- Hf₅BN₄ in I4/m: r²SCAN cell volume (Z = 2) 240.8 Å³, volume per atom 12.04 Å³
- Ga8P7As in Fmm2: r²SCAN cell volume 1313 Å³, number of atoms in the cell 64